Simulation summary

SrPtCu2 in No. 59; DFT-r2SCAN; average Bader volume of Sr: 19.8 Å³; average Bader volume of Pt: 28.1 Å³; average Bader volume of Cu: 16.1 Å³
C13H13BrO3S in No. 2; r²SCAN+rVV10; average Bader volume of C: 9.2 Å³; average Bader volume of H: 6.2 Å³; average Bader volume of O: 17.0 Å³; average Bader volume of S: 25.4 Å³; average Bader volume of Br: 37.1 Å³
Sc2Mg3Hf2 in No. 65; DFT-r2SCAN; average Bader volume of Sc: 15.2 Å³; average Bader volume of Mg: 22.4 Å³; average Bader volume of Hf: 33.1 Å³
Nb4MnPt5 in No. 123; DFT-r2SCAN; average Bader volume of Nb: 13.2 Å³; average Bader volume of Mn: 10.6 Å³; average Bader volume of Pt: 19.1 Å³
BaZrF6 (barium hexafluorozirconate) in No. 166; DFT-r2SCAN; average Bader volume of Ba: 23.6 Å³; average Bader volume of Zr: 9.8 Å³; average Bader volume of F: 15.1 Å³
Cs8Au3I4 in No. 12; r²SCAN+rVV10; average Bader volume of Cs: 45.7 Å³; average Bader volume of Au: 56.6 Å³; average Bader volume of I: 62.6 Å³
Li4FeRuO6 in No. 5; r²SCAN+U; average Bader volume of Li: 2.9 Å³; average Bader volume of Fe: 7.3 Å³; average Bader volume of Ru: 9.6 Å³; average Bader volume of O: 13.1 Å³
MgZn5Al in No. 62; DFT-r2SCAN; average Bader volume of Mg: 7.0 Å³; average Bader volume of Zn: 17.8 Å³; average Bader volume of Al: 13.8 Å³
CsBePO4 in Pnma; DFT-r2SCAN; average Bader volume of Cs: 33.3 Å³; average Bader volume of Be: 1.4 Å³; average Bader volume of P: 2.6 Å³; average Bader volume of O: 15.4 Å³
Y2S3 (yttrium sulfide) in No. 11; DFT-r2SCAN; average Bader volume of Y: 14.5 Å³; average Bader volume of S: 29.1 Å³
Rb2NbSBr5 in No. 107; r²SCAN+rVV10; average Bader volume of Rb: 28.1 Å³; average Bader volume of Nb: 12.3 Å³; average Bader volume of S: 33.2 Å³; average Bader volume of Br: 35.8 Å³
Ca2Au3Ga in No. 8; DFT-r2SCAN; average Bader volume of Ca: 13.8 Å³; average Bader volume of Au: 28.1 Å³; average Bader volume of Ga: 18.5 Å³